Formula, Space group, Functional, Result
La3CoGe3, C2/m, r2SCAN, unit cell volume (Z = 4) 685.7 Å³
KO, C2/m, HISS, conventional cell volume (8 atoms) 155.5 Å³; volume per atom 19.43 Å³
MgLaAlO4, Aem2, r2SCAN, unit cell volume (Z = 4) 367.7 Å³
HfWO4, F222, PBE, volume of the conventional unit cell (Z = 4) 306.8 Å³
C15 TaV2, -, PBEsol, volume of the unit cell 350.6 Å³; number of formula units Z 8
Zn4V2O9, P21, HSE06, unit cell volume 732.0 Å³; number of atoms in the cell 60
beta-HGaO2, -, r2SCAN, unit cell volume 63.05 Å³; number of atoms in the cell 8
BaCaMg, I4mm, PET-OMat-S (machine-learned potential), cell volume V 250.5 Å³; number of atoms in the cell 6; volume per atom 41.76 Å³
ZrGeTe4, Cmc21, r²SCAN+rVV10, cell volume (Z = 4) 721.7 Å³
GdRh, Pm-3m, "MACE-MPA-0 (a learned potential that was trained on PBE), at its own relaxed structure and not DFT's", volume of the unit cell (Z = 1) 41.34 Å³
TaVGeC, P-3m1, r2SCAN, volume of the unit cell 103.8 Å³; number of formula units Z 2; volume per atom 12.98 Å³
UPdSb2, P4/nmm, PBEsol, volume of the unit cell (Z = 2) 174.8 Å³
NbPdGe, Pnma, r²SCAN+rVV10, unit-cell volume (Z = 4) 188.5 Å³
KZn4P3, R-3m, HSE12s, unit cell volume (hexagonal axes) 490.0 Å³; number of formula units Z 3
hexagonal delafossite CuScO2, -, r2SCAN, conventional cell volume 101.7 Å³; number of formula units Z 2; volume per atom 12.71 Å³
Al5P3BiSb, R3m, HSE06, "unit cell volume (hexagonal axes, 30 atoms) 725.6 Å³"
BaMg3Se4, Pm-3m, vdW-DF3-opt1, unit-cell volume 204.5 Å³; number of formula units Z 1; volume per atom 25.56 Å³
antiperovskite Ti3InN, -, PET-OMat-S (machine-learned potential), cell volume (5 atoms) 74.31 Å³; volume per atom 14.86 Å³
LuNi2B2C, I4/mmm, r²SCAN+D4, volume of the conventional unit cell 123.7 Å³; number of atoms in the cell 12
Bi2TeS2, C2/m, r²SCAN+D4, unit cell volume (20 atoms) 574.8 Å³
Sr2AlSbO5, P21/c, r2SCAN, unit cell volume 572.0 Å³; number of atoms in the cell 36; volume per atom 15.89 Å³
HgFe2Se4, Fd-3m, r²SCAN+rVV10, unit-cell volume 1278 Å³; number of atoms in the cell 56; volume per atom 22.82 Å³
Ca2CuZn2AsP2, P63mc, r2SCAN, cell volume V 307.5 Å³; number of formula units Z 2; volume per atom 19.22 Å³
Sc2NiAl, Pmm2, PET-OMat-S (machine-learned potential), volume of the conventional unit cell 71.29 Å³; number of atoms in the cell 4
Ni3Cu3Al2, Pmm2, LDA, cell volume 88.28 Å³; number of formula units Z 1; volume per atom 11.03 Å³
Pd2Au2ZnGa3, P1, r2SCAN, unit cell volume (Z = 1) 124.0 Å³; volume per atom 15.50 Å³
NbMoS3Se, P3m1, PBE+D3(BJ), cell volume (Z = 2) 222.6 Å³
Ba4PdPt3Si4, R3, r2SCAN, unit cell volume (hexagonal axes) 896.4 Å³; number of atoms in the cell 36
BiCrTeO6, P312, r2SCAN, unit cell volume 115.6 Å³; number of atoms in the cell 9
AuIn, P4/nmm, optB88-vdW, unit cell volume 95.63 Å³; number of atoms in the cell 4; volume per atom 23.91 Å³
Hf3SiO, Cmcm, r²SCAN+rVV10, cell volume (20 atoms) 313.4 Å³
A15 V3Sn, -, r2SCAN, cell volume V 120.2 Å³; number of formula units Z 2